Simulation summary

zircon-type scandium orthophosphate (I41/amd), n-type carriers | HSE06 + SOC | maximum S²σ/τ at 300 K 37 ×10¹⁰ W/(m K² s) | maximum S²σ/τ at 600 K 48 ×10¹⁰ W/(m K² s) | maximum S²σ/τ at 900 K 46 ×10¹⁰ W/(m K² s)
tetragonal ordered Hg0.5Zn0.5S (P-4m2), positive charge carriers (holes) | r2SCAN + SOC (remark: The undoped crystal's own electrons and holes change the coefficient by 10 μV/K or more up to 10¹⁸ per cm³ at 900 K, and the second set's often at heavier doping and lower temperature too. Those values hang on the gap, and on giving electrons and holes the same relaxation time. r2SCAN usually makes a gap too narrow. HSE06 gives these bands a gap of 1.54 eV) | largest ratio of power factor to scattering time at 300 K with a thermopower of at least 100 μV/K in magnitude 8.4 ×10¹⁰ W/(m K² s)
trigonal Ba4Nb2O9 (P-3m1), n-type carriers | HSE06 + SOC | maximum S²σ/τ at 300 K 33 ×10¹⁰ W/(m K² s) | maximum S²σ/τ at 600 K 62 ×10¹⁰ W/(m K² s) | maximum S²σ/τ at 900 K 80 ×10¹⁰ W/(m K² s)
orthorhombic iodine dioxide fluoride (P212121), n-type carriers | HSE06 + SOC | maximum S²σ/τ at 300 K 4.7 ×10¹⁰ W/(m K² s) | maximum S²σ/τ at 600 K 12 ×10¹⁰ W/(m K² s) | maximum S²σ/τ at 900 K 23 ×10¹⁰ W/(m K² s)
monoclinic CdZn2S3 (Cc), positive charge carriers (holes) | HSE06 + SOC | maximum S²σ/τ at 300 K 16 ×10¹⁰ W/(m K² s) | maximum S²σ/τ at 600 K 45 ×10¹⁰ W/(m K² s) | maximum S²σ/τ at 900 K 72 ×10¹⁰ W/(m K² s)
chalcopyrite magnesium germanium diarsenide, n-type carriers | HSE06 + SOC | maximum S²σ/τ at 300 K 22 ×10¹⁰ W/(m K² s) | maximum S²σ/τ at 600 K 62 ×10¹⁰ W/(m K² s) | maximum S²σ/τ at 900 K 94 ×10¹⁰ W/(m K² s)
rhombohedral InSnTe (R-3m), n-type carriers | r2SCAN + SOC (remark: The undoped crystal's own electrons and holes change the coefficient by 10 μV/K or more up to 10¹⁸ per cm³ at 300 K, up to 10¹⁸ at 600 K and up to 10¹⁹ at 900 K, and the second set's often at heavier doping and lower temperature too. Those values hang on the gap, and on giving electrons and holes the same relaxation time. r2SCAN usually makes a gap too narrow. HSE06 gives these bands a gap of 0.20 eV) | maximum S²σ/τ at 300 K 11 ×10¹⁰ W/(m K² s) | maximum S²σ/τ at 600 K 30 ×10¹⁰ W/(m K² s) | maximum S²σ/τ at 900 K 49 ×10¹⁰ W/(m K² s)
monoclinic CaSnS2 (P21/m), positive charge carriers (holes) | HSE06 + SOC | maximum S²σ/τ at 300 K 5.5 ×10¹⁰ W/(m K² s) | maximum S²σ/τ at 600 K 16 ×10¹⁰ W/(m K² s) | maximum S²σ/τ at 900 K 30 ×10¹⁰ W/(m K² s)
triclinic Bi4MgO8 (P-1), n-type carriers | HSE06 + SOC | maximum S²σ/τ at 300 K 8.7 ×10¹⁰ W/(m K² s) | maximum S²σ/τ at 600 K 19 ×10¹⁰ W/(m K² s) | maximum S²σ/τ at 900 K 29 ×10¹⁰ W/(m K² s)
Y6MoO12 (R-3), holes | r2SCAN + SOC | maximum S²σ/τ at 300 K 19 ×10¹⁰ W/(m K² s) | maximum S²σ/τ at 600 K 21 ×10¹⁰ W/(m K² s) | maximum S²σ/τ at 900 K 20 ×10¹⁰ W/(m K² s)
orthorhombic La3BiO4Se3 (Amm2), positive charge carriers (holes) | HSE06 + SOC | maximum S²σ/τ at 300 K 48 ×10¹⁰ W/(m K² s) | maximum S²σ/τ at 600 K 87 ×10¹⁰ W/(m K² s) | maximum S²σ/τ at 900 K 100 ×10¹⁰ W/(m K² s)
tetragonal Zr3GeO8 (I-42m), n-type carriers | r2SCAN + SOC | maximum S²σ/τ at 300 K 23 ×10¹⁰ W/(m K² s) | maximum S²σ/τ at 600 K 41 ×10¹⁰ W/(m K² s) | maximum S²σ/τ at 900 K 46 ×10¹⁰ W/(m K² s)